PuCo3 (space group R-3m), +0.5% biaxial strain in the (0001) plane; LDA (remark: doubtful); net spin moment 0.44 μ_B/atom
Fe₁₆SiC₄ (space group C2/m); r2SCAN; net spin moment 1.87 μ_B/atom
SrSb₃O₆ (space group R3̄); r2SCAN; net spin moment 0.00 μ_B/atom
FeLaSi (space group Pnma); r2SCAN; net spin moment 0.00 μ_B/atom